{"formula": "Ga2NP", "sg": "P1", "xc": "r2SCAN meta-GGA", "unit cell volume [Å³]": 123.0, "number of formula units Z": 2, "volume per atom [Å³]": 15.37}
{"formula": "corundum-type In2O3", "xc": "DFT (PBEsol)", "unit cell volume (hexagonal axes) [Å³]": 382.5, "number of formula units Z": 6}
{"formula": "C4H4Br2N2", "sg": "P-1, No. 2", "xc": "r2SCAN+rVV10", "unit cell volume [Å³]": 628.3, "number of formula units Z": 4}
{"formula": "Y3N2F2", "sg": "R-3m, No. 166", "xc": "r2SCAN+rVV10", "unit cell volume (hexagonal axes, Z = 3) [Å³]": 294.2}
{"formula": "Ga6AsP2Sb3", "sg": "C2/m, No. 12", "xc": "HSE06 hybrid DFT", "volume of the unit cell (24 atoms) [Å³]": 492.2}
{"formula": "RbAg2YCl6", "sg": "R-3, No. 148", "xc": "r2SCANh+SOC", "unit cell volume (hexagonal axes, 30 atoms) [Å³]": 950.4}
{"formula": "bcc Rb", "xc": "AM05", "cell volume V [Å³]": 181.8, "number of atoms in the cell": 2}
{"formula": "ErBO3", "sg": "P-1", "xc": "PBE0", "unit cell volume (60 atoms) [Å³]": 594.0}
{"formula": "Nb2VMo", "sg": "F-43m, No. 216", "xc": "DFT (PBEsol)", "conventional cell volume (16 atoms) [Å³]": 251.5}
{"formula": "AgCuAl2", "sg": "P4/mmm, No. 123", "xc": "EAM (force field)", "remark": "doubtful: it relaxed to a cell whose proportions differ from the given one's by over 8%", "cell volume [Å³]": 62.75, "number of formula units Z": 1}
{"formula": "Ti3V2Si3", "sg": "P63/mcm", "xc": "PET-MAD-S 1.6 (machine-learned potential)", "cell volume V [Å³]": 229.2, "number of formula units Z": 2}
{"formula": "beta-quartz GeO2", "xc": "DFT (PBE)", "conventional cell volume [Å³]": 153.8, "number of atoms in the cell": 9}
{"formula": "fcc Al", "xc": "rev-vdW-DF2", "volume of the unit cell [Å³]": 66.31, "number of atoms in the cell": 4}
{"formula": "Pb2WO5", "sg": "P4mm, No. 99", "xc": "r2SCAN+rVV10", "cell volume (8 atoms) [Å³]": 139.8}
{"formula": "AlNO4", "sg": "P3221", "xc": "MACE-MPA-0 (machine-learned potential)", "unit-cell volume [Å³]": 184.9, "number of formula units Z": 3}
{"formula": "SiSn", "sg": "Fmmm", "xc": "AM05", "volume of the unit cell [Å³]": 460.4, "number of formula units Z": 8}
{"formula": "Pt2Cu3Au3", "sg": "P2/m, No. 10", "xc": "MACE-MPA-0 (machine-learned potential)", "unit cell volume [Å³]": 123.2, "number of atoms in the cell": 8, "volume per atom [Å³]": 15.40}
{"formula": "Fe2PtMn9", "sg": "P4/mmm, No. 123", "xc": "DFT-LDA", "cell volume [Å³]": 125.0, "number of atoms in the cell": 12}
{"formula": "RbCeCu2P2", "sg": "P-3m1, No. 164", "xc": "r2SCAN meta-GGA", "unit-cell volume (Z = 1) [Å³]": 131.5, "volume per atom [Å³]": 21.92}
{"formula": "Bi2OF4", "sg": "P-1, No. 2", "xc": "r2SCAN+rVV10", "cell volume V [Å³]": 191.8, "number of formula units Z": 2}
{"formula": "YScNi4Ga2", "sg": "P-6m2, No. 187", "xc": "DFT (PBEsol)", "conventional cell volume [Å³]": 119.4, "number of formula units Z": 1}
{"formula": "InAlTe3", "sg": "P21/m", "xc": "PET-OMAD-S+D3(BJ) (machine-learned potential)", "remark": "doubtful: it relaxed to a cell whose proportions differ from the given one's by over 8%", "cell volume (10 atoms) [Å³]": 306.6}
{"formula": "ordered Sn0.5Ge0.5O2", "sg": "Cmmm, No. 65", "xc": "DFT (PBE)", "cell volume (12 atoms) [Å³]": 136.0, "volume per atom [Å³]": 11.33}
{"formula": "NaLiSrSe2", "sg": "P3m1", "xc": "WC", "unit cell volume [Å³]": 127.6, "number of formula units Z": 1}